First-principles data

r2SCAN meta-GGA gives IrPt3 in P4/nmm an avg. Im ε_inter for λ from 800 to 2500 nm of 79.
r2SCAN+rVV10 predicts that BaGa2I8 in C2/m has a calculated min. direct gap (incl. SOC) of 2.14 eV.
r2SCAN meta-GGA gives Li4PdPuO6 in C2 an E_form of -2.1 eV per atom.
r2SCAN+U predicts that Na2CaFeO4 in I-4 has a density of states effective mass for electrons of 4.5 m_e, a N_c at room temperature of 2.4e+20 cm⁻³, a gap to the next-higher conduction band in the same spin channel of 0.05 eV, a hole effective mass of 21 m_e, a hole density-of-states effective mass of 21 m_e and a VB effective density of states at room temperature of 2.5e+21 cm⁻³.
DFT (PBEsol) predicts that TaRuSi in Cmcm (on the lattice of TaCoSi) has a mean density of states in a window of roughly ±0.2 eV centred on E_F of 0.757 states/eV per atom, an unscreened plasma energy averaged over polarisation directions of 4.746 eV and a product of resistivity and electron mean free path, averaged over directions of 9.155 10⁻¹⁶ Ω m².
r2SCAN meta-GGA gives NiGa2Se4 in I-4 a mean density of states in a window of roughly ±0.2 eV centred on E_F of 0.527 states/eV per atom, a degree of spin polarisation around E_F of -92.59 % and a max. atomic spin moment m_s of 1.188 μ_B.
r2SCAN meta-GGA predicts that AlIrF6 in R-3 (at 300 K) has a lattice contribution to the thermal conductivity parallel to a of 17 W/m-K, a b-axis lattice thermal conductivity of 17 W/m-K and a lattice thermal conductivity along the c axis of 22 W/m-K.
r2SCAN meta-GGA predicts that SrCaPdAu in Amm2 has an interband ε_2 at 0.5 eV of 19, an interband ε_2 at 0.75 eV of 26, an interband ε_2 at 1 eV of 13, an interband ε_2 at 1.25 eV of 16, an interband ε_2 at 1.5 eV of 19 and an interband ε_2 at 2 eV of 15.
r2SCAN meta-GGA predicts that ScCoSi in Pnma has a volume dependence of the magnetic moment, ∂ln m/∂ln V of 10.3 and a bulk modulus (K) of 125 GPa.
r2SCAN meta-GGA gives the (001) surface of michenerite (PdBiTe) (13.3 Å film) a work function of 4.5 eV.
r2SCAN+U gives Cu2FeSbO6 in P1 a mean atomic volume of 11 Å³/atom.
r2SCAN meta-GGA predicts that Ca2MgGa2 in C2/m has an interband ε_2 at 0.5 eV of 47, an interband ε_2 at 0.75 eV of 23, an interband ε_2 at 1 eV of 21, an interband ε_2 at 1.25 eV of 23, an interband ε_2 at 1.5 eV of 27 and an interband ε_2 at 2 eV of 16.
r2SCAN meta-GGA predicts that HfTiMoPt in F-43m has a free-carrier plasma frequency of 3.01 eV, a root-mean-square Fermi velocity of 3.93 ×10⁵ m/s and an electrical resistivity times electron MFP of 23.0 ×10⁻¹⁶ Ω m².
r2SCAN meta-GGA gives Pt2AgAuGa4 in Pm (+1% biaxial strain in the (010) plane) a length of lattice vector a of 5.918 Å, a b of 3.461 Å, a c lattice constant of 6.567 Å, a calculated density of 12.02 g cm⁻³, an avg. NN distance r_NN of 2.539 Å and a shortest bond length from Pt to its first coordination sphere of 2.485 Å.
r2SCAN meta-GGA gives YCu4P3 in P4/nmm an Y 4d orbital occupancy per atom of 2.3, a centre of gravity of the occupied Y 4d states with respect to the Fermi energy of -3.96 eV, a Cu 3d orbital occupancy per atom of 9.7, a centre of gravity of the occupied Cu 3d states with respect to the Fermi energy of -3.80 eV, a P 3p orbital occupancy per atom of 4.1 and a centre of gravity of the occupied P 3p states with respect to the Fermi energy of -5.00 eV.
r2SCAN+rVV10 predicts that Tl2CaMgCl6 in C2/m has an EFG V_zz (Mg) of -0.16 ×10²¹ V/m², a quadrupole asymmetry parameter for magnesium of 0.92, a Mg NQCC (absolute value) of 0.770 MHz and a highest zero-field quadrupole resonance frequency of the Mg nuclei of 0.206 MHz.